Calculated properties

According to r²SCAN+D3(BJ), InAlGa2TeSe3 [Cm] has a unit cell volume (16 atoms) of 440.9 Å³.
At the optB88-vdW level, zinc-blende SiGe [No. 216] shows a unit cell volume of 177.7 Å³ and a number of formula units Z of 4.
At the r²SCAN+U level, NaCa3FeO5 [No. 12] shows a cell volume V (40 atoms) of 503.2 Å³.
According to r²SCAN, Mo63Rh9Al8 [No. 123] has a volume of the conventional unit cell of 1218 Å³ and a number of formula units Z of 1.
At the r²SCAN+U+rVV10 level, MnSn2F6 [No. 15] shows a unit cell volume of 607.0 Å³ and a number of formula units Z of 4.
At the optB86b-vdW level, LiNiPO4 (lithium nickel phosphate) [No. 62] shows a volume of the unit cell of 274.1 Å³, a number of formula units Z of 4 and a volume per atom of 9.790 Å³.
According to LDA, Ir4ZnGa3 [No. 123] has a unit-cell volume (8 atoms) of 107.1 Å³ and a volume per atom of 13.38 Å³.
At the r²SCAN level, Ba2Pd [No. 227] shows a volume of the unit cell of 2220 Å³, a number of formula units Z of 16 and a volume per atom of 46.24 Å³.
According to PET-MAD-S 1.6 (machine-learned potential), CaMg3Rh4N4 [No. 121] has a unit-cell volume (Z = 2) of 331.5 Å³.
According to LDA, SrHfCo2Ga10 [No. 47] has a unit-cell volume (14 atoms) of 224.5 Å³.
According to r²SCAN, InGa3Al2Sb6 [P3m1] has a conventional cell volume of 361.2 Å³ and a number of atoms in the cell of 12.
According to PBE, AgAu2 [No. 63] has a cell volume V (12 atoms) of 214.3 Å³.
At the AM05 level, ordered Sn0.5Ge0.5O2 [No. 65] shows a unit cell volume (12 atoms) of 133.4 Å³ and a volume per atom of 11.12 Å³.
At the WC level, InNiSn [No. 216] shows a volume of the unit cell of 231.7 Å³, a number of formula units Z of 4 and a volume per atom of 19.31 Å³.
According to HSE06, Cr3Fe3Ir2N2 [No. 69] (remark: doubtful) has a conventional cell volume of 506.8 Å³, a number of formula units Z of 4 and a volume per atom of 12.67 Å³.
At the LDA level, B6N5P [No. 189] shows a volume of the unit cell (Z = 1) of 117.6 Å³.